How well do first-principles methods describe rock-salt MgS (Fm-3m)?

Entropy at 300 K. Calculations give 49.68 J/(K mol MgS) with r²SCAN, 50.5 J/(K mol MgS) with PBEsol, 50.84 J/(K mol MgS) with PET-OMAD-S (machine-learned potential), 49.34 J/(K mol MgS) with LDA and 51.96 J/(K mol MgS) with PBE. Measurements give 12.03 cal/(mol K) (standard entropy, 298 K), 50.33 J/(mol K) (standard entropy, 298.15 K) and 50.36 J/(mol K) (standard entropy, 298 K).

Melting point. Calculations give 2080 K with r²SCAN. In the lab it is 2226 °C, or 2499 K and 2227 °C, or 2500 K (cubic).

Heat capacity at 300 K. Calculations give 46.2 J/(K mol MgS) with PBEsol, quasi-harmonic to first order, at constant pressure, 46.66 J/(K mol MgS) with PET-OMAD-S (machine-learned potential), 46.48 J/(K mol MgS) with PBE, 45.9 J/(K mol MgS) with r²SCAN, 45.68 J/(K mol MgS) with LDA, 45.98 J/(K mol MgS) with PBEsol and 46 J/(K mol MgS) with r²SCAN+rVV10, quasi-harmonic to first order, at constant pressure, with the electrons' part, if any. Measurements give 45.6 J/(mol K) (heat capacity, 298 K), 10.887 cal/(mol K) (heat capacity, 298 K) and 45.58 J/(mol K) (heat capacity, 298 K).